First-principles data

CoMgMnNi$_3$O$_7$ (C2/m) / DFT-r2SCAN / bulk modulus 176 GPa / elastic shear modulus 87 GPa / elastic modulus (E) 225 GPa
strontium ruthenium oxide (Sr$_2$Ru$_3$O$_{10}$) (P$\bar{1}$) / DFT-r2SCAN / bulk modulus 61 GPa